Calculated properties

La2CuAl3 (Cm, No. 8); PBEsol (remark: without LO-TO splitting); highest zone-center phonon frequency: 311 cm⁻¹
Ga3NPSb (Imm2); LDA (remark: without LO-TO splitting); highest zone-center phonon frequency: 432 cm⁻¹